Computed values

We ran r2SCAN on rhombohedral CdSnO3 (+0.75% strain applied along the [11-20] axis) (remark: without LO-TO splitting) and found that its top optical phonon is 620 cm⁻¹.
We ran r2SCAN on CsK2Br3 [No. 164] (remark: without LO-TO splitting) and found that its top optical phonon is 143 cm⁻¹.